Simulation summary

With LDA, we obtain for FePt2Ni9 (P4/mmm) a total magnetic moment of 9.50 μB per formula unit.

With r²SCAN, we obtain for MgNi2B2 (I4/mmm) a net magnetic moment of 0.00 μB per formula unit.

Calculations on Tl2Ni2O7 (Fd-3m) with r2SCAN+U yield a total magnetic moment per formula unit of 0.00 μB.

With r2SCAN+rVV10, we obtain for CoTa2S6 (Pm) a total magnetic moment of 0.00 μB per formula unit.

With PBEsol, we obtain for WC-type MoN (P-6m2) a total spin moment per formula unit of 0.00 μB.

Calculations on Fe5Al6 (Immm) with PBEsol+SOC (remark: other calculations of this phase find no net moment) yield a magnetic moment of 4.16 μB/formula unit.

Calculations on Fe4Al3Si (C2/m) with r²SCAN yield a net magnetic moment of 0.00 μB per formula unit.

With HSE06, we obtain for FeRh4ZnSn2 (P4/mmm) (remark: another spin order may be lower) a net magnetic moment of 4.36 μB/formula unit.

With BLYP, we obtain for VNbO4 (Cmmm) (remark: other calculations of this phase find no net moment) a total magnetization per formula unit of 1.80 Bohr magnetons.

Calculations on MgSiTe3 (Pcca) with r2SCAN+rVV10 yield a total spin moment per formula unit of 0.00 μB.

With r2SCAN+U, we obtain for Cs3V4O8(TeO3)2Cl (Pnnm) a total magnetization per formula unit of 0.00 Bohr magnetons.

Calculations on K3Ti2O4F3 (Fmm2) with r2SCAN+rVV10 yield a net moment of 0.00 μB/formula unit.

With r²SCAN, we obtain for Mg4CdO5 (C2/m) a total magnetization per formula unit of 0.00 Bohr magnetons.

Calculations on NaLaPd2 (Fm-3m) with r²SCAN yield a total spin moment of 0.00 μB per formula unit.

With r2SCAN+rVV10, we obtain for ErCl3 (Fddd) (remark: 4f moments left out) a total spin moment of 0.00 μB/formula unit.

Calculations on GdMg (P4/mmm) with r2SCAN+rVV10 yield a total spin moment of 0.00 μB/formula unit.